First-principles data

## tetragonal Ti₄PdCu (I422)
PET-OMat-S (machine-learned potential) results
energy difference ΔE with respect to the P4/mmm phase: 132.7 meV/atom